Within r2SCAN meta-GGA, hexagonal Hf$_{3}$Co$_{3}$Ga$_{3}$H$_{2}$ (hafnium cobalt gallium hydride) [#189] is found to have a volume of the conventional unit cell of 139.6 Å³ and a number of atoms in the cell of 11.